First-principles data

## 4H-SiC, Zn_i migration, q = +2
RPA+ on r2SCAN's orbitals results
remark: this method missed its lab check
migration barrier in the (0 0 1) plane: 1.48 eV

## fluorite-type CaF2, C_i migration, q = -2, unpaired electrons: 2
HSE06 hybrid DFT results
remark: In r2SCAN a form with the displaced host atom further from the guest, or the host further rearranged, lies up to 0.3 eV below the lowest compact form
migration barrier in the (1 1 1) plane: 0.61 eV